Computed values

1. Ta5Mo (space group Cmmm): PET-MAD-S 1.6 (machine-learned potential) unit-cell volume (12 atoms) 212.7 Å³
2. NbTa2W3 (space group P-3m1): DFT-r2SCAN unit-cell volume 100.6 Å³, number of atoms in the cell 6
3. BiSc(BO3)2 (space group R-3): DFT-r2SCAN unit-cell volume (hexagonal axes, 30 atoms) 342.3 Å³
4. Nb2CSe2 (space group P6_3mc): r2SCAN+rVV10 unit-cell volume (Z = 2) 172.0 Å³
5. Ag2CuPTe4 (space group Pmn2_1): HSEsol unit-cell volume (Z = 2) 444.2 Å³
6. Sn4GeS4Se6 (space group Cm): r2SCAN+D3(BJ) unit-cell volume (30 atoms) 733.0 Å³, volume per atom 24.43 Å³
7. SbP4O12 (space group P-1): r2SCAN+rVV10 unit-cell volume 446.8 Å³, number of atoms in the cell 34
8. Ti2Co3Si (space group P6_3/mmc): DFT-r2SCAN unit-cell volume 144.6 Å³, number of atoms in the cell 12, volume per atom 12.05 Å³
9. LiVSe3 (space group Cm): r2SCAN+D3(BJ)-ATM unit-cell volume 248.8 Å³, number of formula units Z 2
10. C6H11NO2 (space group Pna21): r2SCAN+D3(BJ) unit-cell volume 611.9 Å³, number of atoms in the cell 80, volume per atom 7.649 Å³
11. SrIBr (space group Pnma): r2SCAN+rVV10 unit-cell volume (12 atoms) 396.5 Å³, volume per atom 33.04 Å³
12. YMnScGaO6 (space group P31m): DFT-r2SCAN unit-cell volume 347.1 Å³, number of atoms in the cell 30